Computed values

Q: What does r2SCAN give for SnZrCo₂ (space group P6₃/mmc)?
A: The (ρλ)_max (worst transport axis) is 54.5 ×10⁻¹⁶ Ω m².

Q: What does r2SCAN give for Al₂Au₄MnMg (space group R-3m)?
A: The (ρλ)_max (worst transport axis) is 20.8 ×10⁻¹⁶ Ω m².

Q: What does r2SCAN give for TmWC2 (space group Pnma)?
A: The (ρλ)_max (worst transport axis) is 31.3 ×10⁻¹⁶ Ω m².

Q: What does r2SCAN give for Mg5CuZn (space group P4/mmm)?
A: The (ρλ)_max (worst transport axis) is 11.9 ×10⁻¹⁶ Ω m².

Task: estimate the r2SCAN result for HfTiAg2Ge4 (space group P4mm).
Answer: (ρλ)_max (worst transport axis) 20.6 ×10⁻¹⁶ Ω m²

Task: estimate the r2SCAN+rVV10 result for BiGaLa₄N (space group Cmcm).
Answer: (ρλ)_max (worst transport axis) 44.4 ×10⁻¹⁶ Ω m²

Q: What does r2SCAN give for RhMn₃P₂ (space group Pmc2₁)?
A: The (ρλ)_max (worst transport axis) is 40.2 ×10⁻¹⁶ Ω m² and the spin polarization of the current is 19 %.

Task: estimate the r2SCAN result for In₅Rh (space group Pmma).
Answer: (ρλ)_max (worst transport axis) 27.8 ×10⁻¹⁶ Ω m²

Task: estimate the r2SCAN result for Al₄Ni₅Mg (space group P4/mmm).
Answer: (ρλ)_max (worst transport axis) 10.2 ×10⁻¹⁶ Ω m²

Q: What does r2SCAN give for Zn₁₂Mg₅La₂ (space group R-3m)?
A: The (ρλ)_max (worst transport axis) is 22.7 ×10⁻¹⁶ Ω m².

Q: What does r2SCAN give for CeAg₂CsF₈ (space group I422)?
A: The (ρλ)_max (worst transport axis) is 122 ×10⁻¹⁶ Ω m² and the spin polarization of the current is -100 %.

Q: What does r2SCAN+rVV10 give for GaGeSb (space group R-3m)?
A: The (ρλ)_max (worst transport axis) is 507 ×10⁻¹⁶ Ω m².

Q: What does r2SCAN give for Zn₂AuCu₅ (space group Pbam)?
A: The (ρλ)_max (worst transport axis) is 10.4 ×10⁻¹⁶ Ω m².

Q: What does r2SCAN give for La3Co2In4 (space group P-6)?
A: The (ρλ)_max (worst transport axis) is 119 ×10⁻¹⁶ Ω m².

Task: estimate the r2SCAN result for LaIrGe3 (space group I4mm).
Answer: (ρλ)_max (worst transport axis) 25.4 ×10⁻¹⁶ Ω m²

Q: What does r2SCAN+rVV10 give for NbSrP (space group P4/nmm)?
A: The (ρλ)_max (worst transport axis) is 224 ×10⁻¹⁶ Ω m².

Task: estimate the r2SCAN result for Ga₆HfY (space group P4/mmm).
Answer: (ρλ)_max (worst transport axis) 14.8 ×10⁻¹⁶ Ω m²

Q: What does r2SCAN give for FeMoZr (space group Amm2)?
A: The (ρλ)_max (worst transport axis) is 41.9 ×10⁻¹⁶ Ω m².

Q: What does r2SCAN give for V₂Nb₂TiB₆ (space group Cmmm)?
A: The (ρλ)_max (worst transport axis) is 22.4 ×10⁻¹⁶ Ω m².

Task: estimate the r2SCAN result for AlGa₂Pt₂ (space group P-3m1).
Answer: (ρλ)_max (worst transport axis) 23.4 ×10⁻¹⁶ Ω m²

Q: What does r2SCAN give for Ga₂Sc₃Y (space group Pmc2₁)?
A: The (ρλ)_max (worst transport axis) is 48.9 ×10⁻¹⁶ Ω m² and the spin polarization of the current is 36 %.

Q: What does r2SCAN give for Au₂Sc₂Y (space group P4/mbm)?
A: The (ρλ)_max (worst transport axis) is 19.1 ×10⁻¹⁶ Ω m² and the spin polarization of the current is -5 %.

Q: What does r2SCAN give for In₄Au₂La (space group Pnma)?
A: The (ρλ)_max (worst transport axis) is 45.5 ×10⁻¹⁶ Ω m².

Task: estimate the r2SCAN+rVV10 result for La₈GeP₅ (space group I-4).
Answer: (ρλ)_max (worst transport axis) 27.8 ×10⁻¹⁶ Ω m² and spin polarization of the current -3 %

Task: estimate the r2SCAN result for InCu₂Ca₂ (space group Cmmm).
Answer: (ρλ)_max (worst transport axis) 15.6 ×10⁻¹⁶ Ω m²

Task: estimate the r2SCAN result for SnSc₃O (space group P4/mbm).
Answer: (ρλ)_max (worst transport axis) 29.3 ×10⁻¹⁶ Ω m²

Task: estimate the r2SCAN result for InPd₇Sb₂P₂ (space group I4/mmm).
Answer: (ρλ)_max (worst transport axis) 52.9 ×10⁻¹⁶ Ω m²

Q: What does r2SCAN give for Ni3Pt2 (space group P-1)?
A: The (ρλ)_max (worst transport axis) is 10.4 ×10⁻¹⁶ Ω m² and the spin polarization of the current is 40 %.

Q: What does r2SCAN give for NiAs-type PtSb?
A: The (ρλ)_max (worst transport axis) is 11.2 ×10⁻¹⁶ Ω m².

Task: estimate the r2SCAN result for Ir₃RhBa₂Sb₄ (space group P-4m2).
Answer: (ρλ)_max (worst transport axis) 80.6 ×10⁻¹⁶ Ω m² and spin polarization of the current 7 %

Q: What does r2SCAN give for NbSiAs (space group P4/nmm)?
A: The (ρλ)_max (worst transport axis) is 57.7 ×10⁻¹⁶ Ω m².

Q: What does r2SCAN give for W2CrIr9 (space group P4/mmm)?
A: The (ρλ)_max (worst transport axis) is 20.8 ×10⁻¹⁶ Ω m² and the spin polarization of the current is -5 %.